DFT results

formula  space group  method  result
HfGe3O8  C2/m  SevenNet-l3i5 (machine-learned potential)  volume of the conventional unit cell 251.0 Å³; number of atoms in the cell 24
TiSi  Cmmm  HSE06 hybrid DFT  volume of the conventional unit cell 57.47 Å³; number of atoms in the cell 4
CsNiCl3-type caesium cadmium bromide  -  DFT (PBE)  volume of the conventional unit cell (Z = 2) 374.0 Å³
zinc-blende GaN  F-43m  DFT (PBEsol)  volume of the conventional unit cell (Z = 4) 90.92 Å³
Sr3Ca4  Cm  DFT (PBEsol)  volume of the conventional unit cell (Z = 2) 632.7 Å³
N2SZr2  P63/mmc  HSE06 hybrid DFT  volume of the conventional unit cell (10 atoms) 144.0 Å³
GeSi2  P-3m1  rSCAN  volume of the conventional unit cell 125.8 Å³; number of formula units Z 2; volume per atom 20.97 Å³
spinel zinc cobaltite  -  DFT (PBEsol)  volume of the conventional unit cell (Z = 8) 519.7 Å³